Computed values

Q: What does r2SCAN+rVV10 give for C8H8OS2 in P-1?
A: The average electron effective mass is 12.00 mₑ.